Simulation summary

Crystal  Symmetry  Method  Volume of the conventional unit cell [Å³]  Number of formula units Z  Volume per atom [Å³]
monoclinic Ti₆ON₅  C2/m, no. 12  DFT (r2SCAN)  229.2  2  9.550